DFT results

| Compound | Symmetry | Method | Spectral reflectance R(λ) at 450 nm [%] | Spectral reflectance R(λ) at 550 nm [%] | Spectral reflectance R(λ) at 633 nm [%] | Spectral reflectance R(λ) at 650 nm [%] |
|---|---|---|---|---|---|---|
| NdB2C2 | P4/mbm | r2SCAN | 24 | 24 | 30 | 32 |
| Rh5Si2B | Pbam | r2SCAN | 49 | 53 | 59 | 60 |
| Sc6SnP2S3 | C2/m | r2SCAN | 34 | 37 | 39 | 38 |
| Mg3Pd4Sn2 | P-3m1 | r2SCAN | 40 | 35 | 53 | 62 |
| Rh3SnH | Pm-3m | r2SCAN | 61 | 66 | 63 | 63 |
| Rb2LiNiCl6 | P-3m1 | r2SCAN+U+rVV10 | 15 | 7 | 5 | 5 |
| Y4InTe2Se | P2/m | r2SCAN+rVV10 | 31 | 36 | 37 | 38 |
| Sc4Mg3Pd | P4/mmm | r2SCAN | 51 | 51 | 53 | 54 |
| La2MgPd4Al3 | P-4m2 | r2SCAN | 44 | 59 | 65 | 65 |
| Mg3NiRh2Zn3 | P-62m | r2SCAN | 56 | 58 | 62 | 62 |
| VMo | Imma | r2SCAN | 58 | 61 | 60 | 61 |
| BiNi2Te2 | P63/mmc | r2SCAN+rVV10 | 55 | 54 | 57 | 57 |
| Sr2MgAu3As4 | P-4m2 | r2SCAN | 38 | 37 | 40 | 40 |
| CaScAg4 | Cmmm | r2SCAN | 44 | 52 | 53 | 52 |
| Zr3Ir2PdZnAl2 | Amm2 | r2SCAN | 53 | 57 | 56 | 56 |
| La2In5Bi5 | C2/m | r2SCAN+rVV10 | 64 | 65 | 66 | 66 |